Computed values

With r2SCAN with HSE06 band edges, we obtain for the point defect Cu_i in AgCu2PSe4 (space group I-42m, No. 121) (in the growth that favours it most) (remark: further charges may be stable) a defect formation energy of the +1 charge state for E_F at the valence band edge of 0.65 eV, a defect formation energy of the 0 charge state for E_F at the valence band edge of 1.69 eV and a defect formation energy of the -1 charge state for E_F at the valence band edge of 2.71 eV.
With r²SCAN, we obtain for K3Li2ZnF8 (space group C2/m) a Li-site V_zz of 0.099 ×10²¹ V/m², a η of the EFG at Li of 0.38, a magnitude of e²qQ/h at the Li site of 0.096 MHz, a highest Li NQR frequency of 0.049 MHz, a Zn-site V_zz of 2.09 ×10²¹ V/m² and a η of the EFG at Zn of 0.83.
Calculations on BaEuSiS4 (space group P2_1/m, No. 11) with r2SCAN+rVV10 yield a magnetic moment per atom of 1.00 Bohr magnetons per atom.
Calculations on SrScAgTe3 (space group C2/m, No. 12) with PBE0 yield a calculated minimum direct energy gap of 1.736 eV.
Calculations on cubic NiAl (110) on cubic CoSi (110) with r2SCAN+rVV10 yield a work of separation of 3.00 J m⁻², a shortest interfacial contact distance of 2.13 angstrom and a contact potential difference Φ(NiAl) − Φ(CoSi) of -0.188 eV.
Calculations on Ta2WS2Se4 (space group P3m1, No. 156) with r2SCAN+D3(BJ) yield a formation energy of -0.88 eV atom⁻¹.
Calculations on the point defect H_i in Cu2ZnSiTe3S (space group Cm, No. 8) (in the growth that favours it most) with r2SCAN with HSE06 band edges yield a defect formation energy of the +1 charge state for E_F at the valence band edge of 1.41 eV and a defect formation energy of the -1 charge state for E_F at the valence band edge of 2.04 eV.
Calculations on La2Pd4AgAl3 (space group P-4m2, No. 115) with r²SCAN yield a L* of 80, a color coordinate a* of 0.00, a color parameter b* of 10 and a colour coordinate C* (CIELAB) of 10.
Calculations on a (11-20)-oriented surface of BaAu6Ge (space group R-3m, No. 166) (10.2 Å film) with TM yield a workfunction of 4.49 eV.
Calculations on CaMnSe2O8 (space group C2/m, No. 12) (on the lattice of CaMnS2O8) with CHGNet 0.3.0 (machine-learned potential) (remark: without LO-TO splitting) yield a top zone-centre optical mode of 911 cm⁻¹.
With PET-OMat-S (machine-learned potential), we obtain for Cu8Ga (space group I4/mmm, No. 139) a c44 of 68.48 GPa, a Voigt-Reuss-Hill Poisson ratio ν_VRH of 0.348, a polycrystalline P-wave velocity of 4.707 km s⁻¹, a transverse acoustic velocity v_T in polycrystalline form of 2.270 km s⁻¹ and a θ_D from the mean sound velocity of 330.5 K.
Calculations on rhombohedral RbIO3 (11-20) on rhombohedral BiAlO3 (11-20) with r2SCAN+rVV10 yield a shortest interfacial contact distance of 1.93 angstrom.
With HISS+SOC, we obtain for W4AlC2As (space group P-6m2, No. 187) a calculated E_gap of 0.00 eV.
Calculations on Sr5Co2N4 (space group P4/ncc, No. 130) with r²SCAN yield a K_0 of 58 GPa.
With r²SCAN, we obtain for Ce2MnN3 (space group Immm, No. 71) an Im ε_inter at ħω = 0.5 eV of 22, an Im ε_inter at ħω = 0.75 eV of 13, an Im ε_inter at ħω = 1 eV of 11, an Im ε_inter at ħω = 1.25 eV of 8.3, an Im ε_inter at ħω = 1.5 eV of 6.3 and an Im ε_inter at ħω = 2 eV of 11.
With r2SCAN+DMFT at 600 K with a fixed double counting, we obtain for ScMoCrMn3 (space group P6_3mc, No. 186) (double counting: fixed, bands: r2scan, kelvin: 600) a share of the density of states projected onto magnetic ions at the poorer gap edge in dynamical mean-field theory (0 if there is no gap or a wide band sets it) of 0.00 %.
Calculations on Sr12Ti8O27 (space group P-1) with r2SCAN+U yield a C44 of 68.8 GPa, a C55 of 70.5 GPa, a C66 of 91.4 GPa, a C14 of 0.3 GPa, a C15 of -0.5 GPa and a C16 of 0.0 GPa.
With GGA-PBEsol, we obtain for the point defect Y_Ca in davemaoite (CaSiO3) (space group Pm-3m, No. 221) (12.5% Y) (remark: doubtful) a total spin magnetic moment of the cell of 0.312 μ_B and a highest spin moment of any atom of 0.016 μ_B.
Calculations on KReH2Cl8 (space group P-1, No. 2) with r2SCAN+rVV10 yield a CBM effective mass of 5.40 m0.
Calculations on BaRu2O6 (space group Pbam, No. 55) with r2SCAN and HSE06 yield a static k value of 43.5.
Calculations on MgCr2Te4 (space group Fd-3m, No. 227) with r2SCAN+rVV10 yield a hole effective density of states (Nv) at 300 K of 4.8e+19 cm⁻³, an energy separation to the next valence band of the same spin of 0.00 eV and an energy offset to the valence-band maximum of the other spin channel of 0.16 eV.
With PBEsol+DMFT, we obtain for WRuAl2 (space group Amm2) a largest local d moment surviving at long times in the paramagnet of 0.114 μ_B, a maximum instantaneous local moment of a d shell of 1.506 μ_B and a m*/m_band of 1.076.
Calculations on Y4PAsBiSb (space group P2/m, No. 10) with MACE-MPA-0 (machine-learned potential) yield a Voigt–Reuss–Hill shear modulus of 39.44 GPa, a polycrystalline Young's modulus (Hill) of 98.60 GPa, a Voigt-Reuss-Hill Poisson ratio ν_VRH of 0.250, a polycrystalline P-wave velocity of 4.413 km s⁻¹, a transverse acoustic velocity v_T in polycrystalline form of 2.548 km s⁻¹ and a θ_D from the mean sound velocity of 280.5 K.
With HSE, we obtain for Na2TlHgCl6 (space group R3, No. 146) a largest unsigned sphere-projected magnetic moment among thallium sites of 0.26 μ_B.